When HfVSe4 (P2_1/m, No. 11) (spin-paired calculation) is calculated with LDA (remark: doubtful: it includes the strain energy of another functional's geometry), the energy relative to the ferromagnetic start is 13.01 meV per V atom.